Computed values

Q: What does r²SCAN+rVV10 with HSE06 band edges give for Cl_Se in monoclinic Ba2P2Se6 (P2_1/c) (Wyckoff position 4e (0.15, 0.2, 0.96), at the chemical potential limit most favorable to the defect)?
A: The defect formation energy ΔHD,q (q = +1, EF = EV) is -0.01 eV, the defect formation energy ΔHD,q (q = 0, EF = EV) is 1.30 eV and the defect formation energy ΔHD,q (q = -1, EF = EV) is 2.83 eV.

Q: What does r²SCAN with HSE06 band edges give for P on S's site in KPt2S3 (R-3m) (in the growth that favours it most)?
A: The defect formation energy ΔHD,q (q = +1, EF = EV) is 0.54 eV, the defect formation energy ΔHD,q (q = 0, EF = EV) is 1.24 eV and the defect formation energy ΔHD,q (q = -1, EF = EV) is 2.51 eV.

Q: What does r²SCAN with HSE06 band edges give for v_Cu in tetragonal TiCu2Rb2S4 (P4_2/mcm) (optimal growth conditions for forming the defect)?
A: The defect formation energy ΔHD,q (q = 0, EF = EV) is 1.29 eV and the defect formation energy ΔHD,q (q = -1, EF = EV) is 1.42 eV.

Q: What does r²SCAN+rVV10 with HSE06 band edges give for N_Se in trigonal ordered Mg0.5Cd0.5Se (P3m1) (1b position, (x, y, z) = (1/3, 2/3, 0.11), growth chemical potentials giving the defect its lowest E_form)?
A: The defect formation energy ΔHD,q (q = +3, EF = EV) is 2.86 eV, the defect formation energy ΔHD,q (q = +2, EF = EV) is 2.92 eV, the defect formation energy ΔHD,q (q = 0, EF = EV) is 3.13 eV and the defect formation energy ΔHD,q (q = -1, EF = EV) is 3.51 eV.

Task: estimate the r²SCAN with HSE06 band edges result for v_Cd in monoclinic CdCu2GeTeS3 (Cm) (optimal growth conditions for forming the defect).
Answer: defect formation energy ΔHD,q (q = 0, EF = EV) 1.34 eV and defect formation energy ΔHD,q (q = -2, EF = EV) 2.03 eV

Q: What does r²SCAN with HSE06 band edges give for Li on Ca's site in Ca3ZrSi2O9 (P21/c) (site 4e at 0.36 0.08 0.39, in the growth that favours it most) (remark: further charges may be stable)?
A: The defect formation energy ΔHD,q (q = 0, EF = EV) is 1.88 eV and the defect formation energy ΔHD,q (q = -1, EF = EV) is 3.35 eV.

Task: estimate the r²SCAN with HSE06 band edges result for Cl_O in γ-Ca2GeO4 (Wyckoff 8d, x = 0.16, y = 0.54, z = 0.28, optimal growth conditions for forming this defect).
Answer: defect formation energy ΔHD,q (q = +1, EF = EV) -1.73 eV, defect formation energy ΔHD,q (q = 0, EF = EV) 2.46 eV and defect formation energy ΔHD,q (q = -1, EF = EV) 6.21 eV

Task: estimate the r²SCAN with HSE06 band edges result for interstitial O in Bi2MgO6 (P42/mnm) (in equilibrium with the phases into which the crystal would decompose).
Answer: defect formation energy ΔHD,q (q = +2, EF = EV) 0.09 eV, defect formation energy ΔHD,q (q = +1, EF = EV) 0.90 eV and defect formation energy ΔHD,q (q = 0, EF = EV) 1.93 eV

Task: estimate the r²SCAN+rVV10 with HSE06 band edges result for Mg_Cu in hexagonal CuLa3SiSe7 (P6_3) (optimal growth conditions for forming the defect) (remark: further charges may be stable).
Answer: defect formation energy ΔHD,q (q = +1, EF = EV) -0.78 eV and defect formation energy ΔHD,q (q = 0, EF = EV) 1.46 eV

Q: What does r²SCAN+rVV10 with HSE06 band edges give for Sn_In in orthorhombic In2Ca3As4 (Pnnm) (optimal growth conditions for forming the defect)?
A: The defect formation energy ΔHD,q (q = +1, EF = EV) is -0.06 eV, the defect formation energy ΔHD,q (q = 0, EF = EV) is 0.80 eV and the defect formation energy ΔHD,q (q = -1, EF = EV) is 1.74 eV.

Q: What does r²SCAN with HSE06 band edges give for Si_Al in alumotantite (TaAlO4) (optimal growth conditions for forming the defect) (remark: further charges may be stable)?
A: The defect formation energy ΔHD,q (q = +1, EF = EV) is -3.26 eV and the defect formation energy ΔHD,q (q = 0, EF = EV) is 1.21 eV.

Task: estimate the r²SCAN with HSE06 band edges result for Ho on Ga's site in GaAlP2 (R3m) (in the growth that favours it most).
Answer: defect formation energy ΔHD,q (q = 0, EF = EV) 2.39 eV, defect formation energy ΔHD,q (q = -1, EF = EV) 4.96 eV and defect formation energy ΔHD,q (q = -2, EF = EV) 7.81 eV